tetragonal SiO2 (silica) (space group #82) | PET-MAD-S 1.6+D3(BJ) (machine-learned potential) | conventional cell volume (24 atoms): 371.7 Å³
orthorhombic Ca5In2Bi6 (space group #55) | r2SCAN+rVV10 | conventional cell volume (26 atoms): 819.8 Å³
orthorhombic TiRu7 (space group #42) | PBEsol | volume of the conventional unit cell (32 atoms): 432.3 Å³
tetragonal Hf2RuZn (space group #123) | r2SCAN | unit-cell volume (4 atoms): 69.27 Å³
tetragonal Na2SrTa2O7 (space group #139) | r2SCAN+rVV10 | conventional cell volume: 312.0 Å³ | number of atoms in the cell: 24
cubic Ba2WInO6 (space group #225) | LDA | volume of the conventional unit cell: 541.9 Å³ | number of formula units Z: 4 | volume per atom: 13.55 Å³
NbMnPtAl (space group F-43m) | r2SCAN+rVV10 | cell volume V: 245.7 Å³ | number of atoms in the cell: 16
cubic Yb2TcH6 (space group #225) | r2SCAN | volume of the unit cell (Z = 4): 356.0 Å³
tetragonal La2Mn2O3S2 (space group #139) | PET-OMat-S (machine-learned potential) (remark: not the ground state) | volume of the conventional unit cell: 314.7 Å³ | number of formula units Z: 2
tetragonal Cu2PS4 (space group #121) | r2SCAN+D3(BJ)-ATM | cell volume V (Z = 2): 264.2 Å³
MnPt2Ga (space group Fm-3m) | PET-OMat-S (machine-learned potential) | unit cell volume (16 atoms): 240.5 Å³
monoclinic Cu2GaAlO4 (space group #12) | HSE06 | unit cell volume: 167.7 Å³ | number of atoms in the cell: 16
Re3As2S3 (space group P-62m) | PBEsol | cell volume: 126.3 Å³ | number of formula units Z: 1 | volume per atom: 15.79 Å³
hexagonal InGaO3 (space group #194) | PET-MAD-S 1.6 (machine-learned potential) | cell volume: 114.9 Å³ | number of formula units Z: 2 | volume per atom: 11.49 Å³
tetragonal PbHfO3 (lead hafnate) (space group #99) | SevenNet-l3i5 (machine-learned potential) | unit-cell volume: 72.62 Å³ | number of atoms in the cell: 5 | volume per atom: 14.52 Å³
NiAs-type magnesium selenide (space group #194) | MACE-MPA-0+D3(BJ) (machine-learned potential) | volume of the unit cell (Z = 2): 80.56 Å³ | volume per atom: 20.14 Å³
LiV2O4 (space group P2/m) | r2SCAN+U | volume of the unit cell: 64.33 Å³ | number of formula units Z: 1 | volume per atom: 9.190 Å³
Sb3N5 (space group Imm2) | PBEsol (remark: doubtful: it relaxed to a cell whose proportions differ from the given one's by over 8%) | conventional cell volume (Z = 2): 205.4 Å³
tetragonal Sr3AsClBr2 (space group #123) | LAK | cell volume V (7 atoms): 242.0 Å³
green phase BaTm2CuO5 | HSE06+D3 | unit cell volume: 458.3 Å³ | number of atoms in the cell: 36 | volume per atom: 12.73 Å³
Sc2Te3 (space group Fddd) | r2SCAN+rVV10 | unit cell volume: 2376 Å³ | number of formula units Z: 16 | volume per atom: 29.70 Å³
Hf2Sb3Te (space group Cm) | r2SCAN+rVV10 | unit-cell volume (Z = 2): 294.6 Å³ | volume per atom: 24.55 Å³
trigonal SbS (space group #164) | PET-OMat-S+D3(BJ) (machine-learned potential) | cell volume: 299.5 Å³ | number of formula units Z: 6
BaRhIrGa2 (space group I-4m2) | PET-OMat-S (machine-learned potential) | unit cell volume: 214.4 Å³ | number of formula units Z: 2